DFT results

## Rb2ThI4Cl2 (space group C2/m, No. 12)
r2SCAN+rVV10 results
unit-cell volume: 724.3 Å³
number of atoms in the cell: 18